Simulation summary

Within DFT-PBEsol, hexagonal GaGe [P6$_3$mc, no. 186] is found to have a unit cell volume (4 atoms) of 88.91 Å³. Within rVV10, C4H5IN2O [P-1] is found to have a unit cell volume of 304.5 Å³ and a number of formula units Z of 2.